Computed values

ordered Cd0.5Zn0.5S in Pna21, orthorhombic, electron transport / r2SCAN + spin-orbit coupling / absolute Seebeck coefficient S(T = 900 K) at doping level N = 1e+18 cm⁻³ -422 μV/K / absolute Seebeck coefficient S(T = 900 K) at doping level N = 1e+19 cm⁻³ -231 μV/K / absolute Seebeck coefficient S(T = 900 K) at doping level N = 1e+20 cm⁻³ -84 μV/K
Ba3ZnPtO6 in R-3c, rhombohedral, hole transport / r2SCAN + spin-orbit coupling / absolute Seebeck coefficient S(T = 900 K) at doping level N = 1e+18 cm⁻³ 776 μV/K / absolute Seebeck coefficient S(T = 900 K) at doping level N = 1e+19 cm⁻³ 577 μV/K / absolute Seebeck coefficient S(T = 900 K) at doping level N = 1e+20 cm⁻³ 378 μV/K / absolute Seebeck coefficient S(T = 900 K) at doping level N = 1e+21 cm⁻³ 175 μV/K
germanium diselenide (GeSe2) in Ibam, orthorhombic, hole transport / r2SCAN + spin-orbit coupling (remark: The undoped crystal's own electrons and holes change the coefficient by 10 μV/K or more up to 10¹⁸ per cm³ at 900 K, and the second set's often at heavier doping and lower temperature too. Those values hang on the gap, and on giving electrons and holes the same relaxation time. r2SCAN usually makes a gap too narrow. HSE06 gives these bands a gap of 1.71 eV) / absolute Seebeck coefficient S(T = 900 K) at doping level N = 1e+18 cm⁻³ 701 μV/K / absolute Seebeck coefficient S(T = 900 K) at doping level N = 1e+19 cm⁻³ 567 μV/K / absolute Seebeck coefficient S(T = 900 K) at doping level N = 1e+20 cm⁻³ 370 μV/K / absolute Seebeck coefficient S(T = 900 K) at doping level N = 1e+21 cm⁻³ 182 μV/K
Rb6Si2O7 in P21/c, monoclinic, electron transport / r2SCAN + spin-orbit coupling / absolute Seebeck coefficient S(T = 900 K) at doping level N = 1e+18 cm⁻³ -531 μV/K / absolute Seebeck coefficient S(T = 900 K) at doping level N = 1e+19 cm⁻³ -334 μV/K / absolute Seebeck coefficient S(T = 900 K) at doping level N = 1e+20 cm⁻³ -154 μV/K
Na2UW2O10 in P-1, holes / HSE06 + spin-orbit coupling (remark: The holes are so heavy that they may hop rather than move in bands, which the calculation assumes) / absolute Seebeck coefficient S(T = 900 K) at doping level N = 1e+18 cm⁻³ 769 μV/K / absolute Seebeck coefficient S(T = 900 K) at doping level N = 1e+19 cm⁻³ 570 μV/K / absolute Seebeck coefficient S(T = 900 K) at doping level N = 1e+20 cm⁻³ 372 μV/K / absolute Seebeck coefficient S(T = 900 K) at doping level N = 1e+21 cm⁻³ 174 μV/K
ZnScF5 in C2/c, monoclinic, electron transport / HSE06 + spin-orbit coupling / absolute Seebeck coefficient S(T = 900 K) at doping level N = 1e+18 cm⁻³ -593 μV/K / absolute Seebeck coefficient S(T = 900 K) at doping level N = 1e+19 cm⁻³ -396 μV/K / absolute Seebeck coefficient S(T = 900 K) at doping level N = 1e+20 cm⁻³ -206 μV/K / absolute Seebeck coefficient S(T = 900 K) at doping level N = 1e+21 cm⁻³ -56 μV/K
C6H4AgN5 in P-1, triclinic, electron transport / r2SCAN + spin-orbit coupling (remark: The electrons are so heavy that they may hop rather than move in bands, which the calculation assumes) / absolute Seebeck coefficient S(T = 900 K) at doping level N = 1e+18 cm⁻³ -772 μV/K / absolute Seebeck coefficient S(T = 900 K) at doping level N = 1e+19 cm⁻³ -574 μV/K / absolute Seebeck coefficient S(T = 900 K) at doping level N = 1e+20 cm⁻³ -375 μV/K / absolute Seebeck coefficient S(T = 900 K) at doping level N = 1e+21 cm⁻³ -172 μV/K
Ba8Bi4H2O in I4/mmm, tetragonal, electron transport / r2SCAN + spin-orbit coupling (remark: The undoped crystal's own electrons and holes change the coefficient by 10 μV/K or more up to 10¹⁸ per cm³ at 600 K and up to 10¹⁹ at 900 K, and the second set's often at heavier doping and lower temperature too. Those values, of which some even have their sign reversed, hang on the gap, and on giving electrons and holes the same relaxation time. r2SCAN usually makes a gap too narrow) / absolute Seebeck coefficient S(T = 900 K) at doping level N = 1e+19 cm⁻³ -217 μV/K / absolute Seebeck coefficient S(T = 900 K) at doping level N = 1e+20 cm⁻³ -221 μV/K / absolute Seebeck coefficient S(T = 900 K) at doping level N = 1e+21 cm⁻³ -106 μV/K
La3TiAs5 in P63/mcm, hexagonal, electron transport / HSE06 + spin-orbit coupling / absolute Seebeck coefficient S(T = 900 K) at doping level N = 1e+18 cm⁻³ 24 μV/K / absolute Seebeck coefficient S(T = 900 K) at doping level N = 1e+19 cm⁻³ 24 μV/K / absolute Seebeck coefficient S(T = 900 K) at doping level N = 1e+20 cm⁻³ 24 μV/K / absolute Seebeck coefficient S(T = 900 K) at doping level N = 1e+21 cm⁻³ 26 μV/K
pyrite-type PtP2 in Pa-3, holes / r2SCAN + spin-orbit coupling / absolute Seebeck coefficient S(T = 900 K) at doping level N = 1e+18 cm⁻³ 680 μV/K / absolute Seebeck coefficient S(T = 900 K) at doping level N = 1e+19 cm⁻³ 485 μV/K / absolute Seebeck coefficient S(T = 900 K) at doping level N = 1e+20 cm⁻³ 290 μV/K / absolute Seebeck coefficient S(T = 900 K) at doping level N = 1e+21 cm⁻³ 117 μV/K
Ca4PtO6 in R-3c, rhombohedral, hole transport / HSE06 + spin-orbit coupling (remark: The holes are so heavy that they may hop rather than move in bands, which the calculation assumes) / absolute Seebeck coefficient S(T = 900 K) at doping level N = 1e+18 cm⁻³ 829 μV/K / absolute Seebeck coefficient S(T = 900 K) at doping level N = 1e+19 cm⁻³ 630 μV/K / absolute Seebeck coefficient S(T = 900 K) at doping level N = 1e+20 cm⁻³ 432 μV/K / absolute Seebeck coefficient S(T = 900 K) at doping level N = 1e+21 cm⁻³ 231 μV/K
hexagonal sodium bismuthide in P63/mmc, hexagonal, electron transport / HSE06 + spin-orbit coupling / absolute Seebeck coefficient S(T = 900 K) at doping level N = 1e+18 cm⁻³ -53 μV/K / absolute Seebeck coefficient S(T = 900 K) at doping level N = 1e+19 cm⁻³ -75 μV/K / absolute Seebeck coefficient S(T = 900 K) at doping level N = 1e+20 cm⁻³ -62 μV/K
Ag3VSe3S in R3m, rhombohedral, hole transport / HSE06 + spin-orbit coupling / absolute Seebeck coefficient S(T = 900 K) at doping level N = 1e+18 cm⁻³ 705 μV/K / absolute Seebeck coefficient S(T = 900 K) at doping level N = 1e+19 cm⁻³ 508 μV/K / absolute Seebeck coefficient S(T = 900 K) at doping level N = 1e+20 cm⁻³ 317 μV/K / absolute Seebeck coefficient S(T = 900 K) at doping level N = 1e+21 cm⁻³ 141 μV/K
CsAu2F7 in C2/c, monoclinic, hole transport / r2SCAN + spin-orbit coupling (remark: The holes are so heavy that they may hop rather than move in bands, which the calculation assumes) / absolute Seebeck coefficient S(T = 900 K) at doping level N = 1e+18 cm⁻³ 814 μV/K / absolute Seebeck coefficient S(T = 900 K) at doping level N = 1e+19 cm⁻³ 616 μV/K / absolute Seebeck coefficient S(T = 900 K) at doping level N = 1e+20 cm⁻³ 418 μV/K / absolute Seebeck coefficient S(T = 900 K) at doping level N = 1e+21 cm⁻³ 218 μV/K
LaY7O12 in I212121, orthorhombic, hole transport / HSE06 + spin-orbit coupling / absolute Seebeck coefficient S(T = 900 K) at doping level N = 1e+18 cm⁻³ 768 μV/K / absolute Seebeck coefficient S(T = 900 K) at doping level N = 1e+19 cm⁻³ 570 μV/K / absolute Seebeck coefficient S(T = 900 K) at doping level N = 1e+20 cm⁻³ 372 μV/K / absolute Seebeck coefficient S(T = 900 K) at doping level N = 1e+21 cm⁻³ 178 μV/K
ordered Hg0.5Cd0.5S in P-4m2, tetragonal, hole transport / HSE06 + spin-orbit coupling / absolute Seebeck coefficient S(T = 900 K) at doping level N = 1e+18 cm⁻³ 721 μV/K / absolute Seebeck coefficient S(T = 900 K) at doping level N = 1e+19 cm⁻³ 526 μV/K / absolute Seebeck coefficient S(T = 900 K) at doping level N = 1e+20 cm⁻³ 329 μV/K / absolute Seebeck coefficient S(T = 900 K) at doping level N = 1e+21 cm⁻³ 148 μV/K